Q: What does r²SCAN+rVV10 give for La3CoTe [Pnma]?
A: The computed electronic band gap is 0.00 eV.

Task: estimate the hybrid DFT (HSE06) result for TaCrAl [Amm2].
Answer: computed electronic band gap 0.00 eV